With PBE, we obtain for Mn3Pt3SbP2 (P-6) (remark: another spin order may be lower) a total magnetic moment of 11.03 μB per formula unit. Calculations on rhombohedral InCrF$_{6}$ (R$\bar{3}$, #148) with r2SCAN yield a magnetic moment of 3.00 μB/formula unit.